First-principles data

## YFeF5 in C2/c, monoclinic
r2SCAN+U results
vibrational free energy (50 K): 46 meV/atom
vibrational free energy (100 K): 43 meV/atom
vibrational free energy (200 K): 29 meV/atom
vibrational free energy (298 K): 6 meV/atom
vibrational free energy (600 K): -106 meV/atom
vibrational free energy (1000 K): -312 meV/atom

## TaPt2Cu2 in C2/m
DFT-r2SCAN results
states at the Fermi level per eV per atom of its element (Ta 5d): 0.42
states at the Fermi level per eV per atom of its element (Pt 5d): 0.19
states at the Fermi level per eV per atom of its element (Cu 3d): 0.048

## ScCu4Cd in F-43m, cubic, +2.4% biaxial strain parallel to (110)
DFT-HSE06 results
density of states within about 0.2 eV of the Fermi level: 0.381 states/eV per atom
energy relative to the unstrained cell: 10.18 meV/atom
mean in-plane stress, positive in tension: 4.483 GPa

## YSc4Mg5 in P4/mmm, tetragonal
DFT-r2SCAN results
nearest neighbours (Sc–Mg): 3.12 Å
nearest neighbours (Y–Mg): 3.30 Å

## ZrSe3 in P21/m
HSE06+D3 results
calculated smallest direct gap: 1.382 eV

## LiRhAl2 in Fm-3m
DFT-r2SCAN results
states at the Fermi level: 0.35 per eV per atom

## UZr2Se6 in P-31m, trigonal
r2SCAN+rVV10 shifted to the HSE06 gap results
refractive index at 589 nm (across c): 3.93
refractive index at 589 nm (along c): 2.69

## ordered Cd0.4Zn0.6S0.8Se0.2 in Imm2, orthorhombic
DFT-PBEsol results
remark: doubtful
mean electronic relative permittivity: 6.546
mean lattice thermal conductivity at 300 K: 8.382 W/(m K)
mean lattice thermal conductivity at 300 K with a single isotope of each element: 8.714 W/(m K)
long-wavelength refractive index (mean over directions): 2.558